Calculated properties

compound; space group; theory; reflectance (450 nm) [%]; reflectance (550 nm) [%]; reflectance (633 nm) [%]; reflectance (650 nm) [%]
LaNiP; P63/mmc; DFT-r2SCAN; 41; 42; 41; 39
tetragonal Mg2AuGe; #123; DFT-r2SCAN; 59; 82; 88; 88
tetragonal Sr2IrZn3Ge4; #115; DFT-r2SCAN; 55; 45; 54; 57
rhombohedral Pd2Se3; #167; DFT-r2SCAN; 63; 60; 56; 55
tetragonal Ca3NbPd12; #123; DFT-r2SCAN; 49; 53; 58; 57
orthorhombic TiNiRhPt; #47; DFT-r2SCAN; 69; 65; 65; 65
hexagonal SrPd2Cu3; #191; DFT-r2SCAN; 46; 50; 56; 56
orthorhombic Pd8GeSb2; #71; DFT-r2SCAN; 53; 57; 60; 61
YSn4; Imma; DFT-r2SCAN; 70; 74; 76; 77
triclinic PdSi3As2; #1; DFT-r2SCAN; 50; 51; 50; 50
CaIr4Si3; P4/mmm; DFT-r2SCAN; 52; 44; 45; 46
Fe3Rh2; P4/mmm; DFT-r2SCAN; 60; 57; 56; 55